Computed values

cobalt palladium oxide (CoPdO4) [P21/c] | r²SCAN+U | hull distance: 99 meV/atom | N(EF): 0.49 per eV per atom | unrenormalized Sommerfeld coefficient γ0: 6.84 mJ/(mol K²) | density: 6.71 g/cm³
tin antimonide (SnSb3) [Pmm2] | r²SCAN+rVV10 | hull distance: 22 meV/atom | cohesive energy per atom: 2.95 eV/atom | N(EF): 0.44 per eV per atom | unrenormalized Sommerfeld coefficient γ0: 4.12 mJ/(mol K²) | density: 6.84 g/cm³ | E_form (SOC): 0.017 eV/atom